{"compound": "MnGa2O4", "space_group": "#227", "method": "DFT-PBEsol", "conventional cell volume (56 atoms) [Å³]": 597.9}